First-principles data

* K₃PuO₄(OH)₂·2H₂O (space group P2₁/c, monoclinic): DFT (r2SCAN) compression modulus 35 GPa
* Ba40MoGeBi14O16 (space group I4/mmm): r²SCAN+rVV10 compression modulus 40 GPa
* MgPd₂ (space group C2/m, monoclinic): DFT (r2SCAN) compression modulus 129 GPa
* HfGe (space group Cmcm, orthorhombic): DFT (r2SCAN) compression modulus 136 GPa
* AlP (space group P4₂/mnm, tetragonal): DFT (r2SCAN) compression modulus 84 GPa; vs observed: AlP (F-43m): bulk modulus = 95 GPa
* CsAlSe₂ (space group C2/c, monoclinic): DFT (PBEsol) compression modulus 15 GPa
* BaNiSi₃ (space group Cmcm, orthorhombic): DFT (r2SCAN) compression modulus 79 GPa
* HoRu₂Si₂ (space group I4/mmm, tetragonal): DFT (r2SCAN) compression modulus 165 GPa
* Sc₂Ir₃Al (space group Cmmm, orthorhombic): DFT (r2SCAN) compression modulus 200 GPa
* PtTe4 (space group P2/m): r²SCAN+rVV10 compression modulus 42 GPa
* Bi₂ZnO₆ (space group P4₂/mnm, tetragonal): DFT (r2SCAN) compression modulus 148 GPa
* DyGa₃ (space group R3̄m, rhombohedral): DFT (r2SCAN) compression modulus 78 GPa
* TaRuGe (space group P6̄m2, hexagonal): DFT (r2SCAN) compression modulus 237 GPa
* Ag₃V₄O₁₂ (space group P1, triclinic): DFT (r2SCAN) compression modulus 71 GPa
* CdSb₄Te₄ (space group P3̄m1, trigonal): r²SCAN+D4 compression modulus 35 GPa
* Ba3SnN (space group P63/mmc): r²SCAN+rVV10 compression modulus 26 GPa